Task: estimate the PET-OMAD-S (machine-learned potential) result for tetragonal HgZnCdMgS4 in #82.
Answer: volume of the conventional unit cell 364.3 Å³, number of formula units Z 2 and volume per atom 22.77 Å³

Q: What does PBEsol give for anti-CdI2-type dititanium oxide?
A: The unit cell volume (Z = 1) is 35.73 Å³ and the volume per atom is 11.91 Å³.

Q: What does r2SCAN+rVV10 give for AgSbSe2 in C2/c?
A: The unit cell volume is 394.7 Å³ and the number of atoms in the cell is 16.

Q: What does r2SCAN give for tetragonal GaBe4NTe4 in #82?
A: The volume of the conventional unit cell is 397.4 Å³ and the number of atoms in the cell is 20.

Q: What does HSE06 give for hexagonal SnPt2Si2 in #194?
A: The cell volume V (10 atoms) is 174.9 Å³.

Task: estimate the optB88-vdW result for 1T-hafnium disulfide in #164.
Answer: cell volume V 67.16 Å³, number of formula units Z 1 and volume per atom 22.39 Å³

Q: What does LDA give for chalcopyrite AgGaS2 in I-42d?
A: The unit cell volume is 327.6 Å³, the number of formula units Z is 4 and the volume per atom is 20.47 Å³.

Q: What does Stillinger-Weber (force field) give for monoclinic ordered Zn0.875Cd0.125S0.25Se0.25Te0.5 in #6?
A: The volume of the conventional unit cell (16 atoms) is 406.7 Å³.